Within PBEsol, Cd5HgS3Se3 (Cm, #8) is found to have a volume of the unit cell (24 atoms) of 638.6 Å³.

CdHgSe2 (I-42d, #122) was studied in r2SCAN, where its volume of the unit cell equals 467.0 Å³ and its number of atoms in the cell equals 16.

Cu3NiTe3Se (R3m, #160) was studied in r2SCAN, where its volume of the unit cell (hexagonal axes) equals 552.9 Å³ and its number of formula units Z equals 3.

BaSrTi2S6 (P-6m2) was studied in MACE-MPA-0 (machine-learned potential), where its volume of the unit cell (10 atoms) equals 229.4 Å³.

Ca2CdH6 (Fm-3m, #225) was studied in PET-OMAD-S (machine-learned potential), where its volume of the unit cell equals 386.6 Å³ and its number of formula units Z equals 4.

Within r2SCAN, chalcopyrite copper indium diselenide is found to have a volume of the unit cell (Z = 4) of 393.0 Å³.

Within PET-OMAD-S (machine-learned potential), GaAl3N3As (P3m1, #156) is found to have a volume of the unit cell of 104.6 Å³ and a number of atoms in the cell of 8.

CoRhIr2Cu2 (Pmm2, #25) was studied in PBEsol, where its volume of the unit cell equals 75.67 Å³ and its number of formula units Z equals 1.